DFT results

[r2SCAN+U] NiCrO3 in P-1: me* = 5.20 mₑ
[DFT-HSE06] CsBeAs in P-6m2: me* = 0.34 mₑ
[DFT-r2SCAN] IrIn2MgO6 in R3, #146: me* = 6.70 mₑ
[DFT-PBEsol] LiK2Sb in R3m, #160: me* = 0.15 mₑ